Calculated properties

[vdW-DF-cx] Li2HI (P4/mmm, No. 123) (remark: doubtful: the cell and its end members may not have kept one structure): mixing enthalpy with respect to Fm-3m LiH and Fm-3m LiI = 312.8 meV atom⁻¹